r²SCAN gives Rh3Co3W2 [Amm2] a volume per atom of 13.0 Å³/atom.
GGA-PBEsol gives NbIr8 [I4/mmm] a volume per atom of 14.3 Å³/atom.
r²SCAN gives Fe2KAs2 [I4/mmm] a volume per atom of 21.6 Å³/atom.
MACE-MPA-0+D3(BJ) (machine-learned potential) predicts that Ga6Se5S [P3m1] (at p = 1.5 GPa) has a volume per atom of 23.3 Å³/atom.